Simulation summary

NiSO4 (space group Cmcm) was studied in HSE06, where its E (HSE06) equals 137 GPa, its G_HSE06 equals 56 GPa and its elastic bulk modulus equals 86.6 GPa.